Calculated properties

| crystal | space group | case | method | remark | mean electron effective mass [electron masses] |
|---|---|---|---|---|---|
| monoclinic Ga2Ag2Se3S | C2, No. 5 | - | r²SCAN | - | 0.13 |
| rock-salt BaS | - | +0.5% biaxial strain in the (001) plane | PBE+D3(BJ)+SOC | doubtful | 0.44 |